Simulation summary

Ag$_{2}$GeHgSe$_{3}$Te (space group Cm), p-type conduction | r2SCAN + SOC (remark: The undoped crystal's own electrons and holes change the coefficient by 10 μV/K or more up to 10¹⁹ per cm³ at 300 K, up to 10²⁰ at 600 K and up to 10²⁰ at 900 K, and the second set's often at heavier doping and lower temperature too. Those values, of which some even have their sign reversed, hang on the gap, and on giving electrons and holes the same relaxation time. r2SCAN usually makes a gap too narrow. HSE06 gives these bands a gap of 0.35 eV) | Seebeck coefficient at 900 K (doping 1e+18 per cm³) -48 μV/K | Seebeck coefficient at 900 K (doping 1e+19 per cm³) -18 μV/K | Seebeck coefficient at 900 K (doping 1e+20 per cm³) 177 μV/K | Seebeck coefficient at 900 K (doping 1e+21 per cm³) 123 μV/K
TeOF2 (space group P21), holes | r2SCAN + SOC | Seebeck coefficient at 900 K (doping 1e+18 per cm³) 784 μV/K | Seebeck coefficient at 900 K (doping 1e+19 per cm³) 586 μV/K | Seebeck coefficient at 900 K (doping 1e+20 per cm³) 388 μV/K | Seebeck coefficient at 900 K (doping 1e+21 per cm³) 193 μV/K
O$_{6}$ScY$_{3}$ (space group R$\bar{3}$), mobile electrons | HSE06 + SOC | Seebeck coefficient at 900 K (doping 1e+18 per cm³) -587 μV/K | Seebeck coefficient at 900 K (doping 1e+19 per cm³) -391 μV/K | Seebeck coefficient at 900 K (doping 1e+20 per cm³) -212 μV/K | Seebeck coefficient at 900 K (doping 1e+21 per cm³) -115 μV/K
ordered Ga$_{0.5}$Al$_{0.5}$O (space group R$\bar{3}$m), p-type conduction | HSE06 + SOC | Seebeck coefficient at 900 K (doping 1e+18 per cm³) 59 μV/K | Seebeck coefficient at 900 K (doping 1e+19 per cm³) 72 μV/K | Seebeck coefficient at 900 K (doping 1e+20 per cm³) 83 μV/K
O$_{2}$Si (space group Cmc2$_{1}$), p-type conduction | r2SCAN + SOC (remark: The holes are so heavy that they may hop rather than move in bands, which the calculation assumes) | Seebeck coefficient at 900 K (doping 1e+18 per cm³) 811 μV/K | Seebeck coefficient at 900 K (doping 1e+19 per cm³) 612 μV/K | Seebeck coefficient at 900 K (doping 1e+20 per cm³) 414 μV/K | Seebeck coefficient at 900 K (doping 1e+21 per cm³) 217 μV/K
O$_{6}$ScTaTi (space group P4$_{2}$nm), mobile electrons | r2SCAN + SOC | Seebeck coefficient at 900 K (doping 1e+18 per cm³) -802 μV/K | Seebeck coefficient at 900 K (doping 1e+19 per cm³) -604 μV/K | Seebeck coefficient at 900 K (doping 1e+20 per cm³) -406 μV/K | Seebeck coefficient at 900 K (doping 1e+21 per cm³) -209 μV/K
Nb$_{3}$O$_{24}$Sc$_{11}$ (space group P1), p-type conduction | r2SCAN + SOC | Seebeck coefficient at 900 K (doping 1e+18 per cm³) 815 μV/K | Seebeck coefficient at 900 K (doping 1e+19 per cm³) 617 μV/K | Seebeck coefficient at 900 K (doping 1e+20 per cm³) 418 μV/K | Seebeck coefficient at 900 K (doping 1e+21 per cm³) 222 μV/K
Ge$_{2}$PtSe$_{2}$Te$_{2}$ (space group C2/m), p-type conduction | HSE06 + SOC | Seebeck coefficient at 900 K (doping 1e+18 per cm³) -15 μV/K | Seebeck coefficient at 900 K (doping 1e+19 per cm³) 212 μV/K | Seebeck coefficient at 900 K (doping 1e+20 per cm³) 250 μV/K | Seebeck coefficient at 900 K (doping 1e+21 per cm³) 88 μV/K
normal spinel Mg2TiO4 (space group Fd-3m), holes | HSE06 + SOC | Seebeck coefficient at 900 K (doping 1e+18 per cm³) 923 μV/K | Seebeck coefficient at 900 K (doping 1e+19 per cm³) 725 μV/K | Seebeck coefficient at 900 K (doping 1e+20 per cm³) 527 μV/K | Seebeck coefficient at 900 K (doping 1e+21 per cm³) 329 μV/K
BHNa$_{2}$O$_{3}$ (space group Pnma), mobile electrons | r2SCAN + SOC | Seebeck coefficient at 900 K (doping 1e+18 per cm³) -554 μV/K | Seebeck coefficient at 900 K (doping 1e+19 per cm³) -357 μV/K | Seebeck coefficient at 900 K (doping 1e+20 per cm³) -172 μV/K
KMgP (space group P4/nmm), p-type conduction | HSE06 + SOC | Seebeck coefficient at 900 K (doping 1e+18 per cm³) 780 μV/K | Seebeck coefficient at 900 K (doping 1e+19 per cm³) 582 μV/K | Seebeck coefficient at 900 K (doping 1e+20 per cm³) 384 μV/K | Seebeck coefficient at 900 K (doping 1e+21 per cm³) 195 μV/K
CRu$_{3}$Zr (space group Pm$\bar{3}$m), p-type conduction | r2SCAN + SOC (remark: The undoped crystal's own electrons and holes change the coefficient by 10 μV/K or more up to 10²¹ per cm³ at 300 K, up to 10²¹ at 600 K and up to 10²¹ at 900 K, and the second set's often at heavier doping and lower temperature too. Those values hang on the overlap, and on giving electrons and holes the same relaxation time. r2SCAN can close a real gap. HSE06 gives these bands no gap) | Seebeck coefficient at 900 K (doping 1e+18 per cm³) 2 μV/K | Seebeck coefficient at 900 K (doping 1e+19 per cm³) 2 μV/K | Seebeck coefficient at 900 K (doping 1e+20 per cm³) 2 μV/K | Seebeck coefficient at 900 K (doping 1e+21 per cm³) 2 μV/K